Calculated properties

| Crystal | Space group | Method | Result |
|---|---|---|---|
| Au2SbS2 | C2/m, #12 | r2SCAN+rVV10 | mean on site force constant (Au) 124 N/m; mean on site force constant (Sb) 121 N/m; mean on site force constant (S) 166 N/m |
| NaBe4SbO7 | P6_3mc, #186 | r2SCAN meta-GGA | mean on site force constant (Na) 32 N/m; mean on site force constant (Be) 264 N/m; mean on site force constant (Sb) 661 N/m; mean on site force constant (O) 296 N/m |
| KZnCrF6 | P-31c, #163 | r2SCAN+U | mean on site force constant (K) 43 N/m; mean on site force constant (Zn) 180 N/m; mean on site force constant (Cr) 466 N/m; mean on site force constant (F) 126 N/m |
| rock-salt AgCl | Fm-3m, #225 | r2SCAN meta-GGA | mean on site force constant (Ag) 33 N/m; mean on site force constant (Cl) 41 N/m |
| Gd2O2Te | I4/mmm | r2SCAN meta-GGA | mean on site force constant (Gd) 192 N/m; mean on site force constant (O) 169 N/m; mean on site force constant (Te) 59 N/m |
| Ta3S4 | P6_3/m, #176 | r2SCAN meta-GGA | mean on site force constant (Ta) 248 N/m; mean on site force constant (S) 185 N/m |
| MnPt4 | I4/m, #87 | r2SCAN meta-GGA | mean on site force constant (Mn) 110 N/m; mean on site force constant (Pt) 162 N/m |
| MnAl2SeS3 | P1, #1 | r2SCAN meta-GGA | mean on site force constant (Mn) 107 N/m; mean on site force constant (Al) 198 N/m; mean on site force constant (Se) 140 N/m; mean on site force constant (S) 151 N/m |
| Ba2ScGaS5 | Cmc2_1, #36 | r2SCAN+rVV10 | mean on site force constant (Ba) 84 N/m; mean on site force constant (Sc) 131 N/m; mean on site force constant (Ga) 167 N/m; mean on site force constant (S) 107 N/m |
| YIn2AlS6 | C2/c, #15 | r2SCAN+rVV10 | mean on site force constant (Y) 122 N/m; mean on site force constant (In) 145 N/m; mean on site force constant (Al) 200 N/m; mean on site force constant (S) 128 N/m |
| Tm(OH)2Cl | Pnma, #62 | r2SCAN+rVV10 | mean on site force constant (Tm) 235 N/m; mean on site force constant (O) 392 N/m; mean on site force constant (H) 273 N/m; mean on site force constant (Cl) 70 N/m |
| HP-clinoenstatite MgSiO3 | - | r2SCAN meta-GGA | mean on site force constant (Mg) 174 N/m; mean on site force constant (Si) 735 N/m; mean on site force constant (O) 333 N/m |
| KNb(PO4)2 | C2/c, #15 | r2SCAN meta-GGA | mean on site force constant (K) 51 N/m; mean on site force constant (Nb) 544 N/m; mean on site force constant (P) 974 N/m; mean on site force constant (O) 344 N/m |
| β1-K2UF6 | - | r2SCAN+U | mean on site force constant (K) 50 N/m; mean on site force constant (U) 371 N/m; mean on site force constant (F) 89 N/m |
| ScAuSi | P-6m2, #187 | r2SCAN meta-GGA | mean on site force constant (Sc) 115 N/m; mean on site force constant (Au) 134 N/m; mean on site force constant (Si) 143 N/m |
| Zr2O(AsO4)2 | C2/m, #12 | r2SCAN meta-GGA | mean on site force constant (Zr) 367 N/m; mean on site force constant (As) 804 N/m; mean on site force constant (O) 274 N/m |
| SrCu2GeSe4 | Ama2 | r2SCAN meta-GGA | mean on site force constant (Sr) 52 N/m; mean on site force constant (Cu) 59 N/m; mean on site force constant (Ge) 201 N/m; mean on site force constant (Se) 117 N/m |
| RuAsP | Pmn2_1, #31 | r2SCAN meta-GGA | mean on site force constant (Ru) 307 N/m; mean on site force constant (As) 215 N/m; mean on site force constant (P) 231 N/m |
| TlGdS2 | R-3m | r2SCAN+rVV10 | mean on site force constant (Tl) 26 N/m; mean on site force constant (Gd) 131 N/m; mean on site force constant (S) 86 N/m |
| C5HF4N | Pnma, #62 | r2SCAN+rVV10 | mean on site force constant (C) 808 N/m; mean on site force constant (H) 231 N/m; mean on site force constant (N) 653 N/m; mean on site force constant (F) 262 N/m |
| TiSnGeO6 | P-31c, #163 | r2SCAN meta-GGA | mean on site force constant (Ti) 355 N/m; mean on site force constant (Sn) 338 N/m; mean on site force constant (Ge) 411 N/m; mean on site force constant (O) 245 N/m |
| Bi2MnS4 | Fd-3m, #227 | r2SCAN+rVV10 | mean on site force constant (Bi) 102 N/m; mean on site force constant (Mn) 88 N/m; mean on site force constant (S) 86 N/m |
| Ba2InNbO6 | Fm-3m | r2SCAN meta-GGA | mean on site force constant (Ba) 97 N/m; mean on site force constant (In) 272 N/m; mean on site force constant (Nb) 451 N/m; mean on site force constant (O) 167 N/m |
| SrPdIn | Pnma | r2SCAN meta-GGA | mean on site force constant (Sr) 63 N/m; mean on site force constant (Pd) 55 N/m; mean on site force constant (In) 75 N/m |